| Formula | Space group | Method | Result |
|---|---|---|---|
| KAlGeO4 | P63 | r2SCAN | conventional cell volume 214.5 Å³; number of formula units Z 2; volume per atom 15.32 Å³ |
| orthorhombic Sr4Ni6MoO16 | #42 | PBE+U | conventional cell volume 1884 Å³; number of formula units Z 4 |
| α-silver gallium oxide | - | LAK | conventional cell volume (hexagonal axes, 12 atoms) 150.8 Å³ |
| tetragonal MnFeN2 | #115 | r2SCAN | conventional cell volume (4 atoms) 43.16 Å³; volume per atom 10.79 Å³ |